At the r²SCAN level, IrPt2 (P63/mmc) shows an imaginary part of the interband dielectric function averaged over 800–2500 nm of 90.4, an average C$_{abs}$/V of a small sphere in water (λ = 700–1350 nm) of 1.6 μm² per μm³ and an average C$_{abs}$/V of a small sphere in water (λ = 400–700 nm) of 9.8 μm² per μm³.

According to r²SCAN, Bi$_{6}$TaO$_{12}$ (R$\bar{3}$) has an imaginary part of the interband dielectric function averaged over 800–2500 nm of 1.9, an average C$_{abs}$/V of a small sphere in water (λ = 700–1350 nm) of 4.1 μm² per μm³ and an average C$_{abs}$/V of a small sphere in water (λ = 400–700 nm) of 1.6 μm² per μm³.

According to r²SCAN, MnNi4Zn3 (I4/mmm) has an imaginary part of the interband dielectric function averaged over 800–2500 nm of 52.3, an average C$_{abs}$/V of a small sphere in water (λ = 700–1350 nm) of 4.8 μm² per μm³ and an average C$_{abs}$/V of a small sphere in water (λ = 400–700 nm) of 19.0 μm² per μm³.

At the r²SCAN level, Na$_{2}$Au$_{2}$Zn (I4/mmm) shows an imaginary part of the interband dielectric function averaged over 800–2500 nm of 0.1, an average C$_{abs}$/V of a small sphere in water (λ = 700–1350 nm) of 32.7 μm² per μm³ and an average C$_{abs}$/V of a small sphere in water (λ = 400–700 nm) of 6.3 μm² per μm³.

At the r²SCAN level, Ti$_{3}$SiN$_{2}$ (P6$_{3}$/mmc) shows an imaginary part of the interband dielectric function averaged over 800–2500 nm of 57.5, an average C$_{abs}$/V of a small sphere in water (λ = 700–1350 nm) of 2.7 μm² per μm³ and an average C$_{abs}$/V of a small sphere in water (λ = 400–700 nm) of 19.3 μm² per μm³.